When Zn<sub>2</sub>FeCr<sub>3</sub>O<sub>8</sub> [R-3m] is calculated with r2SCAN+U, the average Zn Bader charge is 1.35 e, the average Fe Bader charge is 1.91 e, the average Cr Bader charge is 1.86 e and the average O Bader charge is -1.27 e. We ran r²SCAN on Mg6Pd5As [Immm] and found that its average Mg Bader charge is 1.59 e, its average Pd Bader charge is -1.59 e and its average As Bader charge is -1.61 e. When Cu<sub>3</sub>(PO<sub>4</sub>)F<sub>3</sub> [R3] is calculated with r2SCAN+U, the average Cu Bader charge is 1.35 e, the average P Bader charge is 3.85 e, the average O Bader charge is -1.44 e and the average F Bader charge is -0.71 e. When MnPtSb [F-43m] is calculated with r²SCAN, the average Mn Bader charge is 0.97 e, the average Pt Bader charge is -1.33 e and the average Sb Bader charge is 0.36 e.